DFT results

Within HSE06, monoclinic TiLi₂Na₂S₂O₂ (space group C2/m, monoclinic) is found to have a volume of the unit cell (18 atoms) of 248.1 Å³ and a volume per atom of 13.78 Å³.

Within r2SCAN+rVV10, La6RuIr2Cl3 (space group C2/m) is found to have a volume of the unit cell (Z = 2) of 665.0 Å³.